Calculated properties

Crystal & Symmetry & System & Theory & Remark & Result \\
\hline
K1 Pu1 Se4 & P4/nbm & - & r2SCAN+rVV10 shifted to the HSE06 gap & - & calculated onset above band gap 0.06 eV; direct absorption at 589 nm 3.3 per μm; efficiency of an ideal solar cell 0.5 μm thick by direct absorption 25.5 % \\
O6 Se1 Sr3 & R$\bar{3}$ & - & TM & doubtful & hole mass (harmonic mean over directions) 2.406 m_e \\
monoclinic HfO2 & P21/c & holes & PBEsol on HSE06 bands + SOC & At their thermal speed the carriers would travel less than 0.5 nm between collisions, so transport in bands, which the calculation assumes, doesn't hold & highest phonon energy 98 meV \\
HoCuAl & P-62m & (11-21) surface, ending in Al over Cu & r2SCAN meta-GGA & - & work function 4.08 eV \\
Ga1 Ir5 Ta4 & Pmmm & - & r2SCAN meta-GGA & - & states at the Fermi level 0.63 per eV per atom \\
Hf1 O6 Si2 & C2/c & - & r2SCAN meta-GGA & - & highest mode slope 6.4 cm-1/GPa; highest mode Gruneisen parameter 0.60; least Gruneisen parameter of modes from 50 cm-1 -2.6; bulk modulus 105 GPa \\
Ta2Ru7Co & P3m1 & - & HSE06 hybrid DFT & - & density of states within about 0.2 eV of the Fermi level 0.606 states/eV per atom; spin polarisation near the Fermi level -2.24 %; largest spin moment on one atom 2.209 μB \\
Cu9 Ge1 & P2$_{1}$/m & - & r2SCAN meta-GGA & - & formation energy 0.01 eV per atom \\
Ba3 O9 Rh2 Sr1 & P$\bar{3}$m1 & under 1.5 GPa pressure & PBEsol+DMFT & - & largest lasting moment of a d shell in the paramagnet 1.152 μB; largest instantaneous moment of a d shell 1.783 μB \\
Rh1 Y5 & C2/m & - & r2SCAN meta-GGA & - & elastic constant (C46) -5.5 GPa \\
C$_{24}$H$_{26}$Cd$_{2}$N$_{4}$O$_{10}$ & P$\bar{1}$ & - & r2SCAN+rVV10 & - & electrons per atom (filled shells, N 2p) 3.8; band centre from the valence band top (filled shells, N 2p) -5.10 eV; electrons per atom (filled shells, H 1s) 0.6; band centre from the valence band top (filled shells, H 1s) -5.48 eV; electrons per atom (filled shells, Cd 4d) 10; band centre from the valence band top (filled shells, Cd 4d) -6.56 eV \\
Ni2 Pt1 Sc5 & I4/mcm & - & r2SCAN meta-GGA & - & electrons per atom (filled shells, Sc 3d) 1.8; band centre from the Fermi level (filled shells, Sc 3d) -1.84 eV; electrons per atom (filled shells, Ni 3d) 8.9; band centre from the Fermi level (filled shells, Ni 3d) -2.26 eV; electrons per atom (filled shells, Pt 5d) 9.0; band centre from the Fermi level (filled shells, Pt 5d) -4.02 eV \\
Mn1 Se5 Zn4 & Cm & - & r2SCAN meta-GGA & - & mean field temperature 163 K; Curie Weiss temperature -168 K \\
Cr2 Hf1 Mn1 S6 & R3 & - & r2SCAN meta-GGA & - & energy above hull 101 meV/atom; cohesive energy 4.65 eV/atom; density 4.73 g/cm³; formation energy with spin-orbit coupling -1.215 eV/atom \\
Ba4AmIr3O12 & C2/m & - & r2SCAN meta-GGA & - & energy above hull 0.0 meV/atom; cohesive energy 5.46 eV/atom; density 8.81 g/cm³; formation energy with spin-orbit coupling -2.203 eV/atom \\
Ca1 Mn1 O12 P4 & C2/c & - & r2SCAN+U & - & field gradient Vzz (Ca) -1.44 ×10²¹ V/m²; field gradient's asymmetry (Ca) 0.50; quadrupole coupling size (Ca) 1.42 MHz; highest NQR line (Ca) 0.297 MHz; field gradient Vzz (Mn) -2.20 ×10²¹ V/m²; field gradient's asymmetry (Mn) 0.41 \\
Ge1 O8 Ti3 & C222 & evaluated at temperature T = 600 K & r2SCAN meta-GGA & - & lattice thermal conductivity 5.7 W/(m K); isotopically pure lattice thermal conductivity 5.7 W/(m K); lattice thermal conductivity in 100 nm grains 4.6 W/(m K); lattice thermal diffusivity 1.7 mm²/s; isochoric heat capacity 3.38 MJ/(m³ K); heat capacity weighted anharmonic linewidth percent of frequency 6.1 \\
Pt3 W1 Zn2 & P4/mmm & - & r2SCAN meta-GGA & - & shear modulus 92.8 GPa; Young's modulus 244 GPa; Poisson ratio 0.32; density 17.1 g/cm³; hydrostatic bulk modulus 221 GPa; universal anisotropy index 0.57 \\
B1 Ba1 Ga2 Ir2 & P4/mmm & - & r2SCAN meta-GGA & - & resistivity times mean free path along worst axis 20.8 ×10⁻¹⁶ Ω m² \\
Sc1 Y5 & P$\bar{6}$2m & - & r2SCAN meta-GGA & - & electrons outside the atoms per formula unit 0.49 \\
Er1 S2 Tl1 & R$\bar{3}$m & - & MACE-MPA-0 (machine-learned potential) & - & formation energy -1.50 eV per atom \\
Ca1 In1 Sc1 Sr1 Te4 & P2/m & - & r2SCAN meta-GGA & - & bulk modulus 37 GPa \\
Fe2 Mn3 O24 P6 V1 & P1 & - & r2SCAN+U & - & mean Bader basin volume (Mn) 7.4 Å³; mean Bader basin volume (Fe) 11.2 Å³; mean Bader basin volume (V) 6.7 Å³; mean Bader basin volume (P) 2.8 Å³; mean Bader basin volume (O) 14.9 Å³ \\
Rb5SiO4(OH) & C2/m & holes & r2SCAN + SOC & The holes are so heavy that they may hop rather than move in bands, which the calculation assumes & Seebeck coefficient at 300 K (doping 1e+18 per cm³) 768 μV/K; Seebeck coefficient at 300 K (doping 1e+19 per cm³) 569 μV/K; Seebeck coefficient at 300 K (doping 1e+20 per cm³) 371 μV/K; Seebeck coefficient at 300 K (doping 1e+21 per cm³) 172 μV/K \\